First-principles data

NbOs [Pm-3m, #221]
functional: DFT (r2SCAN)
unit cell volume (2 atoms): 31.96 Å³

Ga2ZrO3 [P21/c, #14]
functional: DFT (r2SCAN)
conventional cell volume: 980.6 Å³
number of formula units Z: 12

ThCo [R-3m, #166]
functional: r2SCAN+rVV10
unit-cell volume (hexagonal axes): 269.6 Å³
number of atoms in the cell: 12

Bi2Ge3O9 [P63/m, #176]
functional: PBE+D3
volume of the conventional unit cell (Z = 2): 425.6 Å³

Li5CuN2 [P6/mmm]
functional: DFT (r2SCAN)
unit cell volume (8 atoms): 86.16 Å³

Y3C [R-3m, #166]
functional: PET-OMAD-S (machine-learned potential)
unit cell volume (hexagonal axes): 294.9 Å³
number of formula units Z: 3

Pt [Fm-3m]
functional: DFT (PBEsol)
volume of the conventional unit cell (4 atoms): 60.07 Å³

CsCuF3 [I4/mcm, #140]
functional: HSE03
unit-cell volume (Z = 4): 348.4 Å³

Y2HfAu6 [C2/m, #12]
functional: DFT (r2SCAN)
volume of the unit cell (18 atoms): 365.6 Å³

Ti2Mn2Rh2AlGe [P-4m2, #115]
functional: hybrid DFT (HSE06)
volume of the unit cell (8 atoms): 105.5 Å³

MnIr2Ga4 [C2/m]
functional: DFT (r2SCAN)
cell volume V: 211.9 Å³
number of formula units Z: 2
volume per atom: 15.13 Å³

CsLaZnTe3 [Cmcm, #63]
functional: r2SCAN+rVV10
unit cell volume: 919.2 Å³
number of atoms in the cell: 24

WMn3 [Cmcm]
functional: DFT (r2SCAN)
unit cell volume: 225.8 Å³
number of formula units Z: 4

CoTiO3 [R-3, #148]
functional: r2SCAN+U
unit cell volume (hexagonal axes): 310.5 Å³
number of formula units Z: 6
volume per atom: 10.35 Å³

LaSc2AlO6 [R3, #146]
functional: vdW-DF-cx
volume of the conventional unit cell (hexagonal axes, Z = 3): 344.6 Å³

monoclinic Na2CO3
functional: PBE+D3
unit cell volume: 277.2 Å³
number of atoms in the cell: 24
volume per atom: 11.55 Å³

Ti3VSi8 [Amm2, #38]
functional: DFT (LDA)
cell volume V (24 atoms): 318.7 Å³

CsAgF3 [I4/mcm, #140]
functional: DFT (PBEsol)
unit cell volume (Z = 4): 342.7 Å³
volume per atom: 17.13 Å³

beta-tin Si [I41/amd]
functional: DFT (PBEsol)
volume of the unit cell: 60.05 Å³
number of atoms in the cell: 4
volume per atom: 15.01 Å³

Pb2TiSnO6 [R3m]
functional: DFT (PBE)
conventional cell volume (hexagonal axes, 30 atoms): 403.4 Å³

RbCd2BO3BrCl [R3, #146]
functional: DFT (r2SCAN)
conventional cell volume (hexagonal axes, Z = 3): 713.1 Å³

Ga6Se2Te7 [C2/m, #12]
functional: r2SCAN+D3(BJ)
unit-cell volume: 763.0 Å³
number of atoms in the cell: 30
volume per atom: 25.43 Å³

NbW2MoSe8 [P-6m2, #187]
functional: GFN1-xTB (tight binding)
conventional cell volume (12 atoms): 225.2 Å³

MgCu2O4 [I41/a, #88]
functional: DFT (PBE)
volume of the unit cell (Z = 4): 279.3 Å³

Ti3Cu4 [I4/mmm, #139]
functional: DFT (PBEsol)
volume of the unit cell (14 atoms): 187.9 Å³
volume per atom: 13.42 Å³

MgVN2 [P63/mmc, #194]
functional: DFT (PBEsol)
volume of the unit cell: 71.78 Å³
number of atoms in the cell: 8

MoSeTe [P63mc]
functional: PET-OMat-S+D3(BJ) (machine-learned potential)
volume of the conventional unit cell: 130.8 Å³
number of atoms in the cell: 6

Li3VF6 [Pna21]
functional: r2SCAN+U
cell volume V (40 atoms): 401.6 Å³
volume per atom: 10.04 Å³

rutile WO2
functional: DFT (PBEsol)
volume of the unit cell (Z = 2): 65.55 Å³

Pb2ZrTiO6 [I4mm]
functional: DFT (r2SCAN)
remark: doubtful: it relaxed to a cell whose proportions differ from the given one's by over 8%
volume of the unit cell (20 atoms): 269.9 Å³

Sn2Nb2O7 pyrochlore
functional: DFT (r2SCAN)
volume of the conventional unit cell (88 atoms): 1198 Å³

RhSi [P21/c, #14]
functional: PET-MAD-S 1.6 (machine-learned potential)
unit-cell volume: 106.0 Å³
number of atoms in the cell: 8